Computed values

Within r²SCAN+rVV10, C2/c Cu6Sn5(110)/Fm-3m PrH2(110) is found to have a work of separation W_sep of 1.57 J m⁻², a minimum distance across the interface d_min of 1.64 Å and a contact potential difference Φ(Cu6Sn5) − Φ(PrH2) of 2.58 eV.